Task: estimate the r2SCAN meta-GGA result for Mg2RhPd intermetallic (space group #123).
Answer: real part of the dielectric function at 633 nm -11 and imaginary part of the dielectric constant at a wavelength of 633 nm 18

Q: What does r2SCAN meta-GGA give for Ag3AuZn2 intermetallic (space group #12)?
A: The real part of the dielectric function at 633 nm is -18 and the imaginary part of the dielectric constant at a wavelength of 633 nm is 7.5.

Q: What does r2SCAN meta-GGA give for Bi7C12Fe8Pr21 (space group #225)?
A: The real part of the dielectric function at 633 nm is 6.3 and the imaginary part of the dielectric constant at a wavelength of 633 nm is 12.

Task: estimate the r2SCAN+U result for strontium manganese rhodium oxide (Sr2MnRhO6) (space group #87).
Answer: real part of the dielectric function at 633 nm 4.2 and imaginary part of the dielectric constant at a wavelength of 633 nm 6.6

Task: estimate the r2SCAN meta-GGA result for Fe5Ir3 intermetallic (space group #65).
Answer: real part of the dielectric function at 633 nm 2.8 and imaginary part of the dielectric constant at a wavelength of 633 nm 21

Q: What does r2SCAN+rVV10 give for calcium lanthanum yttrium selenide (CaLa3Y3Se8) (space group #166)?
A: The real part of the dielectric function at 633 nm is 1.5 and the imaginary part of the dielectric constant at a wavelength of 633 nm is 2.2.

Task: estimate the r2SCAN meta-GGA result for PdZn3 intermetallic (space group #139).
Answer: real part of the dielectric function at 633 nm -6.4 and imaginary part of the dielectric constant at a wavelength of 633 nm 9.7

Q: What does r2SCAN meta-GGA give for CaPd4Ga2Al intermetallic (space group #166)?
A: The real part of the dielectric function at 633 nm is -8.5 and the imaginary part of the dielectric constant at a wavelength of 633 nm is 10.

Task: estimate the r2SCAN meta-GGA result for YAuIn2 intermetallic (space group #139).
Answer: real part of the dielectric function at 633 nm -18 and imaginary part of the dielectric constant at a wavelength of 633 nm 21

Q: What does r2SCAN meta-GGA give for Nb2Ni2Al intermetallic (space group #65)?
A: The real part of the dielectric function at 633 nm is 3.8 and the imaginary part of the dielectric constant at a wavelength of 633 nm is 27.

Q: What does r2SCAN meta-GGA give for strontium palladium platinum boride (Sr3Pd6PtB2) (space group #166)?
A: The real part of the dielectric function at 633 nm is -1.6 and the imaginary part of the dielectric constant at a wavelength of 633 nm is 16.

Q: What does r2SCAN meta-GGA give for Y3Pd2 (space group R-3)?
A: The real part of the dielectric function at 633 nm is -5.1 and the imaginary part of the dielectric constant at a wavelength of 633 nm is 15.

Task: estimate the r2SCAN meta-GGA result for V2Mo5 (space group C2/m).
Answer: real part of the dielectric function at 633 nm -0.21 and imaginary part of the dielectric constant at a wavelength of 633 nm 28

Q: What does r2SCAN meta-GGA give for Sr2CaPd2 intermetallic (space group #71)?
A: The real part of the dielectric function at 633 nm is -5.5 and the imaginary part of the dielectric constant at a wavelength of 633 nm is 8.7.

Task: estimate the r2SCAN meta-GGA result for NiAs-type titanium monoantimonide.
Answer: real part of the dielectric function at 633 nm 9.6 and imaginary part of the dielectric constant at a wavelength of 633 nm 17

Q: What does r2SCAN meta-GGA give for yttrium gold germanide (Y3Au4Ge4) (space group #71)?
A: The real part of the dielectric function at 633 nm is 9.6 and the imaginary part of the dielectric constant at a wavelength of 633 nm is 21.

Q: What does r2SCAN meta-GGA give for yttrium silver tin sulfide (Y3Ag4SnS8) (space group #166)?
A: The real part of the dielectric function at 633 nm is 8.7 and the imaginary part of the dielectric constant at a wavelength of 633 nm is 3.7.

Task: estimate the r2SCAN meta-GGA result for Ba4PtAu intermetallic (space group #123).
Answer: real part of the dielectric function at 633 nm -4.6 and imaginary part of the dielectric constant at a wavelength of 633 nm 4.1

Q: What does r2SCAN meta-GGA give for Zr6Rh5Pt intermetallic (space group #71)?
A: The real part of the dielectric function at 633 nm is -4.7 and the imaginary part of the dielectric constant at a wavelength of 633 nm is 10.

Task: estimate the r2SCAN meta-GGA result for NbVPt2 intermetallic (space group #123).
Answer: real part of the dielectric function at 633 nm -5.0 and imaginary part of the dielectric constant at a wavelength of 633 nm 36

Q: What does r2SCAN meta-GGA give for lutetium ruthenium germanide (LuRuGe) (space group #62)?
A: The real part of the dielectric function at 633 nm is 2.6 and the imaginary part of the dielectric constant at a wavelength of 633 nm is 17.

Q: What does r2SCAN meta-GGA give for Zr2Ti2Co intermetallic (space group #12)?
A: The real part of the dielectric function at 633 nm is -2.1 and the imaginary part of the dielectric constant at a wavelength of 633 nm is 25.

Q: What does r2SCAN meta-GGA give for LaPt3Sn (space group I4mm)?
A: The real part of the dielectric function at 633 nm is -0.37 and the imaginary part of the dielectric constant at a wavelength of 633 nm is 22.

Task: estimate the r2SCAN meta-GGA result for Ti4Mo5 intermetallic (space group #12).
Answer: real part of the dielectric function at 633 nm -1.2 and imaginary part of the dielectric constant at a wavelength of 633 nm 28

Task: estimate the r2SCAN+rVV10 result for Y4ScTe5 (space group I4/m).
Answer: real part of the dielectric function at 633 nm -1.7 and imaginary part of the dielectric constant at a wavelength of 633 nm 3.2

Task: estimate the r2SCAN meta-GGA result for CaAu3Sn2 intermetallic (space group #12).
Answer: real part of the dielectric function at 633 nm -9.3 and imaginary part of the dielectric constant at a wavelength of 633 nm 24

Task: estimate the r2SCAN meta-GGA result for Nb2PdIn intermetallic (space group #51).
Answer: real part of the dielectric function at 633 nm -1.3 and imaginary part of the dielectric constant at a wavelength of 633 nm 22

Q: What does r2SCAN meta-GGA give for strontium yttrium nickel germanide (SrYNi2Ge4) (space group #38)?
A: The real part of the dielectric function at 633 nm is 2.4 and the imaginary part of the dielectric constant at a wavelength of 633 nm is 13.

Q: What does r2SCAN meta-GGA give for Ba3ZnGa4 intermetallic (space group #59)?
A: The real part of the dielectric function at 633 nm is 5.7 and the imaginary part of the dielectric constant at a wavelength of 633 nm is 19.

Q: What does r2SCAN meta-GGA give for La4RhIn12 intermetallic (space group #229)?
A: The real part of the dielectric function at 633 nm is -9.6 and the imaginary part of the dielectric constant at a wavelength of 633 nm is 26.

Task: estimate the r2SCAN meta-GGA result for VNi2Ru intermetallic (space group #123).
Answer: real part of the dielectric function at 633 nm -8.0 and imaginary part of the dielectric constant at a wavelength of 633 nm 47

Q: What does r2SCAN meta-GGA give for AsSe5Y6 (space group #12)?
A: The real part of the dielectric function at 633 nm is -3.2 and the imaginary part of the dielectric constant at a wavelength of 633 nm is 1.9.